Simulation summary

We ran r²SCAN on CaCoZn3 intermetallic (space group Pm-3m) and found that its cell volume is 94.10 Å³ and its number of atoms in the cell is 5. We ran r²SCAN on the silver zinc iron oxide Ag5Zn2Fe3O10 (space group C2/m) and found that its cell volume (40 atoms) is 484.4 Å³. When NaTa(BO3)2 (space group R-3) is calculated with HSE, the cell volume (hexagonal axes) is 335.4 Å³, the number of formula units Z is 3 and the volume per atom is 11.18 Å³. When the barium tantalum fluoride BaTa2F11 (space group Ibam) is calculated with r²SCAN, the cell volume is 944.2 Å³ and the number of atoms in the cell is 56.